{"compound": "Sr3WO6", "space_group": "P21/c", "method": "r²SCAN", "energy of formation [eV/atom]": -2.99}
{"compound": "CuIn8", "space_group": "I4/mmm", "method": "r²SCAN", "energy of formation [eV/atom]": 0.08}
{"compound": "BBr3O7Pb7", "space_group": "C2/c", "method": "BEEF-vdW", "remark": "it relaxed far from the starting structure", "energy of formation [eV/atom]": -1.36}
{"compound": "Y2Zr2O7", "space_group": "P21", "method": "r²SCAN", "energy of formation [eV/atom]": -3.76, "lab value": "Y2Zr2O7 (Fm-3m): formation enthalpy = -985.18 kcal/mol (298 K)"}
{"compound": "Nb2O6Sc", "space_group": "P21/c", "method": "r²SCAN", "energy of formation [eV/atom]": -3.12}
{"compound": "gamma-Ti3O5", "space_group": "C2/c", "method": "r²SCAN+U", "energy of formation [eV/atom]": -3.21, "lab value": "Ti3O5 (C2/m): formation enthalpy = -584 kcal/mol (298 K)"}
{"compound": "C3Ga2V5", "space_group": "R-3m", "method": "r²SCAN", "energy of formation [eV/atom]": -0.60}
{"compound": "Ag2IrMg4", "space_group": "R-3m", "method": "r²SCAN", "energy of formation [eV/atom]": -0.21}
{"compound": "Ti4InGa", "space_group": "C2/m", "method": "TM", "remark": "doubtful: it includes the strain energy of another functional's geometry", "energy of formation [eV/atom]": -0.31}
{"compound": "grossular (Al2Ca3O12Si3)", "method": "r²SCAN", "energy of formation [eV/atom]": -3.32, "lab value": "formation enthalpy = -6636.3 kJ/mol (grossular, 298.15 K)"}
{"compound": "Ca3MgIn16", "space_group": "Pm", "method": "rMS-RPBEl", "remark": "doubtful: it includes the strain energy of another functional's geometry", "energy of formation [eV/atom]": -0.16}
{"compound": "Ba6PtRh2", "space_group": "P-31m", "method": "r²SCAN", "energy of formation [eV/atom]": -0.35}